orthorhombic Sr3As2 (strontium arsenide) (Fdd2) by optB86b-vdW (remark: doubtful: it includes the strain energy of another functional's geometry) → energy relative to the P-3m1 structure 93.99 meV/atom